With r2SCAN with the gap of HSE06, with independent particles, we obtain for FeAl2O4 (Fd-3m) a film's extinction coefficient k at 365 nm of 0.00 and a film's refractive index n at 365 nm of 1.79.